Within r2SCAN, SrCaAuSb [F-43m] is found to have a lowest zone-centre optic mode frequency (negative when imaginary) of 45.01 cm⁻¹, a coefficient of linear expansion at 300 K averaged over the three principal axes of 22.33 ppm/°C, a macroscopic Grüneisen parameter at 300 K of 2.092, a C_p(300 K) of 101.84 J/(mol K) and an entropy at 298.15 K of 197.04 J/(mol K).

Ti2W2C3 [I4/mmm] was studied in PBEsol+DMFT, where its Sommerfeld coefficient γ equals 8.862 mJ/(mol K²).

Within r2SCAN, ordered Mg0.125Zn0.875O [Cm] is found to have a mean atomic volume V_at (T = 300 K) of 11.91 Å^3/atom, a ρ(300 K) of 5.32 g/cm^3, a static bulk modulus of 146 GPa, a bulk modulus (0 K) of 143 GPa, a bulk modulus (300 K) of 142 GPa and a Cp at 300 K of 39.8 J/(mol K).

ScCu4Zn2 [I4/mmm] was studied in r2SCAN, where its energy above the ground-state hull equals 31 meV atom⁻¹, its cohesive energy equals 3.42 eV atom⁻¹, its Fermi-level density of states equals 0.50 per eV per atom, its unrenormalised electronic heat capacity coefficient equals 8.33 mJ/(mol K²) and its crystallographic density D_x equals 7.50 g/cm^3.

PdAu3Sn4 [P2/c] was studied in r2SCAN, where its energy above the ground-state hull equals 76 meV atom⁻¹, its cohesive energy equals 3.58 eV atom⁻¹, its Fermi-level density of states equals 0.39 per eV per atom, its unrenormalised electronic heat capacity coefficient equals 7.44 mJ/(mol K²), its crystallographic density D_x equals 11.2 g/cm^3 and its formation enthalpy with spin-orbit coupling equals -0.152 eV atom⁻¹.

Within r2SCAN, Sr4Zn3Al [Pmm2] is found to have an energy above the ground-state hull of 19 meV atom⁻¹, a cohesive energy of 2.09 eV atom⁻¹, a Fermi-level density of states of 0.75 per eV per atom, an unrenormalised electronic heat capacity coefficient of 14.16 mJ/(mol K²) and a crystallographic density D_x of 3.74 g/cm^3.

wurtzite InAs [P63mc] was studied in r²SCAN+rVV10, where its vibrational entropy S_vib at T = 50 K equals 12.4 J/(mol K), its vibrational entropy S_vib at T = 100 K equals 30.6 J/(mol K), its vibrational entropy S_vib at T = 200 K equals 58.4 J/(mol K), its vibrational entropy S_vib at T = 298 K equals 76.8 J/(mol K), its vibrational entropy S_vib at T = 600 K equals 110.8 J/(mol K) and its vibrational entropy S_vib at T = 1000 K equals 136.0 J/(mol K). Experimentally, InAs (F-43m) has a standard entropy of 75.7 J/(mol K) (single crystal, 298 K).

TiAg2 [P6/mmm] was studied in r2SCAN, where its lowest zone-centre optic mode frequency (negative when imaginary) equals 25.27 cm⁻¹, its coefficient of linear expansion at 300 K averaged over the three principal axes equals 12.35 ppm/°C, its α_⊥c(300 K) equals 13.34 ppm/°C, its linear expansion coefficient α_∥c at 300 K equals 10.37 ppm/°C, its macroscopic Grüneisen parameter at 300 K equals 1.884 and its C_p(300 K) equals 74.88 J/(mol K).